First-principles data

Compound	Symmetry	System	Functional	Remark	Result	expt.
filled skutterudite SrPt4Ge12	-	neutral germanium monovacancy (V_Ge), Ge-rich	DFT-r2SCAN	-	formation energy before relaxation 1.70 eV; change in total magnetic moment 0.0 μ_B	-
PtZn5	P-62m, No. 189	-	DFT-r2SCAN	-	average volume of platinum atoms by Bader partitioning 20.5 Å3; average volume of zinc atoms by Bader partitioning 12.7 Å3	-
LiCuFeO4	Imma, No. 74	-	r2SCAN+U	-	Li-site Vzz -0.081 ×10²¹ V/m²; electric field gradient asymmetry η at the lithium nucleus 0.31; abs(CQ) for Li 0.079 MHz; highest ν_NQR(Li) 0.040 MHz; Cu-site Vzz -16.6 ×10²¹ V/m²; electric field gradient asymmetry η at the copper nucleus 0.21	-
KSrNpO4	I4mm	-	DFT-r2SCAN	-	magnetization 0.19 T	-
SrMg2GaGe	I4mm	-	DFT-r2SCAN	-	absorption cross section per unit volume of a small sphere in water from 400 to 700 nm 17 μm²/μm³; absorption cross section per unit volume of a small sphere in water from 700 to 1350 nm 6.9 μm²/μm³	-
L21 Co2TaGa	-	-	the RPA on formation and cohesion (on r2SCAN's orbitals)	from ferromagnetic hcp Co	energy of formation from the elements within the RPA -0.302 eV atom⁻¹	-
Rb2NaNiBr6	R-3m, No. 166	-	r2SCAN+U+rVV10	-	E_f -1.29 eV atom⁻¹	-
LaOS	Cmce, No. 64	-	DFT-r2SCAN	-	root-mean-square displacement of La along one axis at 0 K 0.033 Å; root-mean-square displacement of O along one axis at 0 K 0.058 Å; root-mean-square displacement of S along one axis at 0 K 0.055 Å	-
Li3N	P6/mmm	-	r2SCAN+SOC	-	energy separation of the spin-split valence bands 0.00 meV; valence-band linear Rashba/Dresselhaus spin-splitting coefficient 0.00 eV Å; spin splitting ΔCB 0.00 meV; spin-splitting strength α in the conduction band 0.00 eV Å	-
GdMnCl6	C2, No. 5	-	r2SCAN+U+rVV10	-	convex hull distance ΔE_hull 59 meV atom⁻¹; crystallographic density Dx 3.34 g/cm^3	-
TiFeIr6	P4/mmm, No. 123	-	DFT-r2SCAN	-	average Bader charge of Ti 1.64 e; average Bader charge of Fe 0.92 e; average Bader charge of Ir -0.43 e	-
Mn(HSO4)2	P2_1/c, No. 14	-	r2SCAN+U	-	cv at 298 K 0.760 kJ/(kg K)	-
La2FePdN	P4/mmm	-	DFT-r2SCAN	-	E_f -0.85 eV atom⁻¹	-
La3Pd3Ge8	C2/m, No. 12	-	DFT-r2SCAN	-	E_f -0.65 eV atom⁻¹	-
KCoTiS3	P2_1/m, No. 11	-	DFT-r2SCAN	-	paramagnetic Curie temperature θp -243 K	-
Rh2AuSn	Fm-3m, No. 225	-	DFT-r2SCAN	-	plasma energy 4.83 eV; √⟨v_F²⟩ 6.95 ×10⁵ m/s; λ × ρ0 17.4 ×10⁻¹⁶ Ω m²	-
La2MgSn9	P4/mmm, No. 123	-	DFT-r2SCAN	-	single-crystal elastic constant C11 71.7 GPa; single-crystal elastic constant C12 49.6 GPa; single-crystal elastic constant C13 48.7 GPa; single-crystal elastic constant C33 67.6 GPa; single-crystal elastic constant C44 13.8 GPa; single-crystal elastic constant C66 28.5 GPa	-
CaGaAlTe4	I-4, No. 82	-	r2SCAN+rVV10	-	crystallographic density Dx 4.62 g/cm^3; energy above the convex hull of competing phases 71 meV atom⁻¹; cohesive energy per atom 3.52 eV atom⁻¹	-
Y6PdPtAg4	I4/mmm, No. 139	-	DFT-PBEsol	-	near-Fermi-level density of states (DOS, window half-width ≈ 0.4 eV) 0.741 states/eV per atom; excess enthalpy over a mechanical mixture of P4/mmm Y3PtAg2 and P4/mmm Y3PdAg2 -2.895 meV atom⁻¹	-
ZrSi2C3	P3m1	-	optB88-vdW	-	average volume per atom 12.4 A^3/atom	-
BaMgGeSe4	P2_1/m, No. 11	-	r2SCAN+rVV10	-	Ba-site Vzz -5.49 ×10²¹ V/m²; electric field gradient asymmetry η at the barium nucleus 0.74; abs(CQ) for Ba 31.3 MHz; highest ν_NQR(Ba) 17.0 MHz; Mg-site Vzz -2.00 ×10²¹ V/m²; electric field gradient asymmetry η at the magnesium nucleus 0.22	-
Sr5Ga2Sb	I4/mcm, No. 140	-	DFT-r2SCAN	-	average Bader charge of Sr 1.23 e; average Bader charge of Ga -1.84 e; average Bader charge of Sb -2.28 e	-
Hf3TaNi2	Fmm2, No. 42	-	DFT-r2SCAN	-	resistivity × MFP, worst axis 25.8 ×10⁻¹⁶ Ω m²	-
BiInO3	Pna2_1, No. 33	hydrogen interstitial (H_i), in the growth that favours it most	r2SCAN with HSE06 band edges	-	energy of defect formation with the Fermi level at the gap centre 0.77 eV	-
CsSbTe2Se2	P-1	temperature: 300	r2SCAN+rVV10	-	c-axis κ_lat at room temperature from first-principles Boltzmann transport (r²SCAN) 0.47 W m⁻¹ K⁻¹	-
Hf2Al3	Fdd2, No. 43	-	DFT-r2SCAN	-	magnetic moment 0.00 Bohr magnetons per atom	-
Pb7SnTe8(100) slab	Fm-3m, No. 225	-	the study of adsorption in HSE06 (starting from r2SCAN+rVV10's structures)	-	HSE06-calculated oxygen adsorption energy ΔE_O 2.19 eV	-
CaIr2B2	Fddd, No. 70	-	HSE06+SOC	-	thermopower S (undoped, c direction, 300 K) 27 μV/K; thermopower S (undoped, c direction, 600 K) 53 μV/K; thermopower S (undoped, c direction, 900 K) 74 μV/K	-
CdP4	P21/c	on the r2SCAN structure	G0W0 from r2SCAN	-	theoretical band-gap energy 1.05 eV	band gap 1.15 eV (monoclinic, polycrystal, thermal gap from electrical measurements, resistivity and Hall constant)
InAlSe3	R32, No. 155	-	DFT-r2SCAN	-	average volume per atom 23.1 A^3/atom	-
Ac2TiP2N6	R-3m, No. 166	-	DFT-r2SCAN	-	Ac-site Vzz 33.8 ×10²¹ V/m²; electric field gradient asymmetry η at the actinium nucleus 0.00; Ti-site Vzz 0.91 ×10²¹ V/m²; electric field gradient asymmetry η at the titanium nucleus 0.00; abs(CQ) for Ti 5.43 MHz; highest ν_NQR(Ti) 1.16 MHz	-
C14H32I4P2Se2	P-1, No. 2	-	r2SCAN+rVV10	-	E(VB) − E(VB−1) 0.46 eV	-